DFT results

Compound, Symmetry, Case, Theory, Remark, Result
CsCl-type MnV, -, -, r2SCAN, -, site magnetic moment (max.) 2.62 μB; μ0M 0.09 T; spin polarization ratio at the Fermi energy (absolute value) 6 %
AuCu₄Y, "F4̄3m, #216", "(1 0 0) slab, terminated by half a plane of Au over 2 Cu", r2SCAN, -, Δz of surface Au (positive away from the slab center) -0.34 angstrom
Hf2Ta3Ru, P63/mmc, -, r2SCAN, -, nearest-neighbour Ta–Ru distance 2.66 angstrom; nearest-neighbour Hf–Ta distance 3.07 angstrom
O₂V(B), "C2/m, #12", -, r²SCAN+U, has imaginary modes, most imaginary phonon frequency -119 1/cm